Crystal	Symmetry	Functional	Absorption cross section per particle volume (C_abs/V) for a small sphere immersed in water, 400 to 700 nm [μm²/μm³]	Absorption cross section per particle volume (C_abs/V) for a small sphere immersed in water, 700 to 1350 nm [μm²/μm³]
ordered Ta0.5Nb0.5W2Mo	P-4m2	r²SCAN	11	4.0
Cu5Ag3	P4/mmm	r²SCAN	30	1.1
MgAg3Au	Cmcm	r²SCAN	36	1.1
Mg2Rh3Sb	P-3m1	r²SCAN	17	6.5
Y2IrPt3Al4	P-4m2	r²SCAN	22	5.7
CaAu2SnGe	P4/nmm	r²SCAN	17	7.4
ZrFe4Cu	F-43m	r²SCAN	16	4.0
BaSr3Ni	Pm-3m	r²SCAN	40	9.0